{"formula": "InGaAl4P6", "sg": "C222", "case": "-1.5% uniaxial strain along [010]", "xc": "PBEsol", "directionally averaged hole effective mass (harmonic mean) [mₑ]": 0.301, "strain energy per atom [meV atom⁻¹]": 1.143, "uniaxial stress (+ tensile, − compressive) [GPa]": -1.115}
{"formula": "ordered ZnSe0.5Te0.5", "sg": "P-4m2, #115", "case": "uniaxial [001] strain of +3%", "xc": "r²SCAN+rVV10", "directionally averaged hole effective mass (harmonic mean) [mₑ]": 0.240}
{"formula": "ZnTe", "sg": "F-43m", "experiment": "hole mass 0.6 m_e (zincblende)", "xc": "optB86b-vdW", "directionally averaged hole effective mass (harmonic mean) [mₑ]": 0.176}
{"formula": "B1 barium sulphide", "xc": "PBEsol", "directionally averaged hole effective mass (harmonic mean) [mₑ]": 0.547, "Hill-averaged shear modulus GH [GPa]": 26.08, "Hill-averaged Young's modulus [GPa]": 65.94, "c11 [GPa]": 104.8, "c12 [GPa]": 17.61}
{"formula": "ZrSiC2", "sg": "P3m1, #156", "xc": "PBE", "directionally averaged hole effective mass (harmonic mean) [mₑ]": 0.377}
{"formula": "normal spinel magnesium aluminum oxide", "case": "(001)-plane biaxial strain: -4.5%, cell clamped out of plane", "xc": "TPSS", "directionally averaged hole effective mass (harmonic mean) [mₑ]": 1.986, "strain energy per atom [meV atom⁻¹]": 57.06, "average in-plane stress (σxx + σyy)/2 (tensile > 0) [GPa]": -22.67}
{"formula": "calcium magnesium tungstate", "sg": "Fm-3m, #225", "xc": "vdW-DF2", "directionally averaged hole effective mass (harmonic mean) [mₑ]": 1.337}
{"formula": "ordered ZnS0.5Te0.5", "sg": "P-4m2, #115", "xc": "PBE", "directionally averaged hole effective mass (harmonic mean) [mₑ]": 0.244}
{"formula": "AlB2N3", "sg": "I-4m2, #119", "case": "-0.5% (100) biaxial strain", "xc": "GLLB-SC", "directionally averaged hole effective mass (harmonic mean) [mₑ]": 0.739}